Simulation summary

Compound & Space group & Functional & Result \\
\hline
TiAl$_5$ & C2/m & EAM (force field) & unit cell volume (12 atoms) 198.7 Å³ \\
Ga$_4$AlP$_5$ & R3m & PBEsol & unit cell volume (hexagonal axes) 605.5 Å³; number of formula units Z 3 \\
Cs2NbSbO6 & Fm-3m & PBEsol & cell volume V (40 atoms) 552.3 Å³ \\
huangite CaAl$_6$(SO$_4$)$_4$(OH)$_{12}$ & - & r2SCAN+rVV10 & unit-cell volume (hexagonal axes, 153 atoms) 1380 Å³; volume per atom 9.020 Å³ \\